DFT results

monoclinic zirconia (No. 14), complex of a C dopant on an O site and a vacant O site by DFT-HSE06 (remark: C_O–v_O(+6) may not be converged; the host may rearrange around C_O(+4)) -> binding energy (positive if they attract) (C_O(+4) + v_O(+2) → C_O–v_O(+6)) -0.10 eV
InGaZnO<sub>4</sub> (IGZO) (No. 10), complex of a Si dopant on a Ga site and a vacant Zn site, ordered mixed crystal by DFT-r2SCAN -> binding energy (positive if they attract) (Si_Ga(+1) + v_Zn(-2) → Si_Ga–v_Zn(-1)) 0.93 eV